First-principles data

AgGeF3 (Cmc21); r2SCAN; magnetic moment: 0.00 μB per formula unit
strontium pyrotantalate (Sr2Ta2O7) (C2/m); r2SCAN; magnetic moment: 0.00 μB per formula unit